Fe₂LuB₆ (Immm) / DFT (r2SCAN) / mean linear thermal expansion at 300 K in the full quasi-harmonic approximation by r2SCAN: 6.2 10⁻⁶/K / share of the other modes' expansion at 300 K that stiffening modes cancel, by r2SCAN: 1 %
MoCoB4 (P-6m2) / DFT (r2SCAN) / mean linear thermal expansion at 300 K in the full quasi-harmonic approximation by r2SCAN: 5.2 10⁻⁶/K / share of the positive part of the expansion at 300 K that modes with a negative Grüneisen parameter cancel, by r2SCAN: 0.0 %